First-principles data

Within DFT-LDA, ordered Ba0.5Sr0.5Sn2 (space group P2/m, no. 10) is found to have a density of states within about 0.2 eV of the Fermi level of 0.100 states/eV per atom.
Hole carriers in V2O5 (space group Fdd2, no. 43) was studied in r2SCAN + SOC (remark: The holes are so heavy that they may hop rather than move in bands, which the calculation assumes), where its Seebeck coefficient at 900 K (doping 1e+18 per cm³) equals 867 μV/K, its Seebeck coefficient at 900 K (doping 1e+19 per cm³) equals 669 μV/K, its Seebeck coefficient at 900 K (doping 1e+20 per cm³) equals 470 μV/K and its Seebeck coefficient at 900 K (doping 1e+21 per cm³) equals 271 μV/K.
Within r2SCAN meta-GGA, K2MoO9P2 (space group C2/c, no. 15) is found to have a hole mass (at 13° from [101]) of 32 m_e.
Cs3(B12H12)Cl (space group R-3m) was studied in r2SCAN meta-GGA, where its electron Frohlich coupling equals 3.37, its electron polaron binding equals 58 meV, its electron polaron mass equals 0.89 m_e and its mean longitudinal polar phonon equals 16 meV.